Q: What does Boltzmann equation in r2SCAN+rVV10 give for Mn3LiCl8 in #12 (remark: without scattering by electrons or spins)?
A: The r2SCAN Boltzmann-transport lattice thermal conductivity anisotropy (highest/lowest direction) at room temperature is 2.87, the minimum over directions of the lattice thermal conductivity κ_l at room temperature from r2SCAN Boltzmann transport is 0.79 W m⁻¹ K⁻¹ and the isotropic average of the lattice thermal conductivity tensor at room temperature (Boltzmann transport, r2SCAN meta-GGA) is 1.66 W m⁻¹ K⁻¹.

Task: estimate the DFT (r2SCAN) result for GaZn4Ag2 in #12.
Answer: resistivity–mean free path product along the worst axis 13.1 ×10⁻¹⁶ Ω m²

Task: estimate the DFT-PBEsol result for La2C2N4BrCl in #6 (1 + 1 superlattice) (remark: doubtful).
Answer: average electron effective mass 1.83 m₀

Q: What does DFT (r2SCAN) give for Pd6Ag5Bi in Cmmm?
A: The reflectance at 450 nm is 55 %, the reflectance at 550 nm is 61 %, the reflectance at 633 nm is 61 % and the reflectance at 650 nm is 62 %.

Task: estimate the r2SCAN+rVV10 result for amorphous Bi28Ti7Te65 oxide (remark: a learned potential made the glass; this method failed its lab check; its conductivities tend to be low).
Answer: AF thermal conductivity at 100 K 0.273 W m⁻¹ K⁻¹, AF thermal conductivity at 150 K 0.351 W m⁻¹ K⁻¹, AF thermal conductivity at 200 K 0.407 W m⁻¹ K⁻¹, AF thermal conductivity at 250 K 0.447 W m⁻¹ K⁻¹, AF thermal conductivity at 400 K 0.514 W m⁻¹ K⁻¹ and AF thermal conductivity at 500 K 0.536 W m⁻¹ K⁻¹

Q: What does perturbation theory (r2SCAN) give for 1T-tin(IV) selenide in #164 (temperature: 600, bands: hse06, carriers: electrons, doping: 19)?
A: The high-frequency dielectric constant used as input to AMSET is 9.2.

Q: What does DFT (r2SCAN) give for Ga4Ag8Ca in #139?
A: The electronic DOS at the Fermi energy is 0.25 per eV per atom.

Q: What does DFT (r2SCAN) give for Sn2WTi in #164?
A: The net spin moment is 0.07 Bohr magnetons per atom.

Q: What does DFT (r2SCAN) give for Os2La5O12 in #12?
A: The calculated minimum direct energy gap is 0.42 eV.

Task: estimate the DFT (r2SCAN) result for IrZr2 in #62.
Answer: avg. Bader charge (Zr) 1.45 e and avg. Bader charge (Ir) -2.90 e

Q: What does DFT (r2SCAN) give for TiIrZnGa in F-43m?
A: The average electron effective mass is 1.60 m₀.

Task: estimate the r2SCAN+SOC result for holes in Li5AlS4 in P21/m.
Answer: maximum power factor divided by relaxation time at room temperature 7.3 ×10¹⁰ W/(m K² s), maximum power factor divided by relaxation time at 600 K 18 ×10¹⁰ W/(m K² s) and maximum power factor divided by relaxation time at 900 K 29 ×10¹⁰ W/(m K² s)